Crystal  Space group  Functional  E_compound − E_competing phases [meV per atom]
tetragonal HgCdSiTe4  P-421m  r2SCAN+rVV10  16
cubic Cs2ScInBr6  Fm-3m  r2SCAN+rVV10  39